| compound | symmetry | theory | remark | result | experiment |
|---|---|---|---|---|---|
| Pb2MnTeO6 | Fm-3m | r2SCAN+U | - | hull distance 27 meV atom⁻¹; mass per unit volume 8.66 g/cm3; spin-orbit-corrected formation energy per atom -1.404 eV per atom | density = 8.643 g/cm³ (cubic, single crystal, X-ray density) |
| KSr2Cd2Sb3 | Pnma | r2SCAN+rVV10 | - | hull distance 0.0 meV atom⁻¹; energy of cohesion 2.84 eV per atom; mass per unit volume 5.31 g/cm3; spin-orbit-corrected formation energy per atom -0.860 eV per atom | - |
| Cs3Ce2AcSe6 | C2/m | r2SCAN+rVV10 | - | hull distance 3 meV atom⁻¹; energy of cohesion 4.64 eV per atom; mass per unit volume 5.30 g/cm3; spin-orbit-corrected formation energy per atom -2.045 eV per atom | - |
| NH4In(C2O4)2·2H2O | P6222 | r2SCAN+rVV10 | - | hull distance 42 meV atom⁻¹; energy of cohesion 4.68 eV per atom; mass per unit volume 2.17 g/cm3 | - |
| C28H20Fe2N4O20Sr | P-1 | r2SCAN+rVV10 | - | hull distance 186 meV atom⁻¹; energy of cohesion 5.34 eV per atom; mass per unit volume 2.01 g/cm3 | - |
| CsAc2AgS4 | Cmcm | r2SCAN+rVV10 | - | hull distance 4 meV atom⁻¹; energy of cohesion 4.93 eV per atom; mass per unit volume 5.66 g/cm3; spin-orbit-corrected formation energy per atom -1.931 eV per atom | - |
| BaLa2BeS5 | P21/c | DFT (r2SCAN) | - | hull distance 0.0 meV atom⁻¹; energy of cohesion 5.42 eV per atom; mass per unit volume 4.64 g/cm3 | - |
| TlGeAsTe3 | P21/m | r2SCAN+rVV10 | - | hull distance 38 meV atom⁻¹; energy of cohesion 2.93 eV per atom; mass per unit volume 6.78 g/cm3; spin-orbit-corrected formation energy per atom -0.080 eV per atom | - |
| Sr3GaBi | C2/m | r2SCAN+rVV10 | - | hull distance 116 meV atom⁻¹; energy of cohesion 2.96 eV per atom; mass per unit volume 4.86 g/cm3; spin-orbit-corrected formation energy per atom -0.669 eV per atom | - |
| KCrSnSe4 | Pm | r2SCAN+rVV10 | - | hull distance 0.0 meV atom⁻¹; energy of cohesion 3.58 eV per atom; mass per unit volume 4.52 g/cm3; spin-orbit-corrected formation energy per atom -0.869 eV per atom | - |
| TbTmGeCl2 | P3m1 | r2SCAN+rVV10 | 4f levels left out | hull distance 0.0 meV atom⁻¹; mass per unit volume 6.10 g/cm3 | - |
| Rb2KAg3Bi2 | R-3m | r2SCAN+rVV10 | - | hull distance 29 meV atom⁻¹; energy of cohesion 2.44 eV per atom; mass per unit volume 5.95 g/cm3; spin-orbit-corrected formation energy per atom -0.276 eV per atom | - |
| Ca2SiS8O28 | P21/c | DFT (r2SCAN) | - | hull distance 0.0 meV atom⁻¹; energy of cohesion 4.58 eV per atom; mass per unit volume 2.60 g/cm3 | - |
| Sr2CaAl2As4 | C2/m | r2SCAN+rVV10 | - | hull distance 42 meV atom⁻¹; energy of cohesion 3.99 eV per atom; mass per unit volume 4.21 g/cm3 | - |
| YbHAt | P4/nmm | r2SCAN+rVV10 | One compound that might be among its lowest competing phases, Yb6At13 (structure by analogy, space group P-1, with 38 atoms in its primitive cell), went uncalculated, so the energy above the hull may be too low | hull distance 0.0 meV atom⁻¹ | - |
| BaCaSe2 | P63/mmc | r2SCAN+rVV10 | - | hull distance 59 meV atom⁻¹; energy of cohesion 4.77 eV per atom; mass per unit volume 4.58 g/cm3 | - |
| K3LaPr2Te6 | C2/m | r2SCAN+rVV10 | 4f levels left out | hull distance 0.0 meV atom⁻¹; mass per unit volume 4.78 g/cm3; spin-orbit-corrected formation energy per atom -1.685 eV per atom | - |
| RbSbO2 | C2/c | DFT (r2SCAN) | - | hull distance 0.0 meV atom⁻¹; energy of cohesion 3.88 eV per atom; mass per unit volume 4.71 g/cm3; spin-orbit-corrected formation energy per atom -1.626 eV per atom | - |
| Ag2MgMn2O6 | R-3 | r2SCAN+U | - | hull distance 42 meV atom⁻¹; mass per unit volume 5.85 g/cm3 | - |
| C8H7NdO9 | P-1 | r2SCAN+rVV10 | 4f levels left out | hull distance 126 meV atom⁻¹; mass per unit volume 2.74 g/cm3 | - |
| CoBr2·2H2O | C2/m | r2SCAN+U+rVV10 | - | hull distance 2 meV atom⁻¹; mass per unit volume 3.48 g/cm3 | density = 3.388 g/cm³ (single crystal, 298 K, X-ray density, X-ray Weissenberg) |
| C14H12O3 | P-1 | r2SCAN+rVV10 | - | hull distance 187 meV atom⁻¹; energy of cohesion 5.19 eV per atom; mass per unit volume 1.37 g/cm3 | - |
| Ba5Ru2O9(O2) | C2/c | DFT (r2SCAN) | - | hull distance 0.0 meV atom⁻¹; energy of cohesion 5.27 eV per atom; mass per unit volume 6.34 g/cm3 | - |
| C3H7NS | P212121 | r2SCAN+rVV10 | - | hull distance 141 meV atom⁻¹; energy of cohesion 4.06 eV per atom; mass per unit volume 1.29 g/cm3 | - |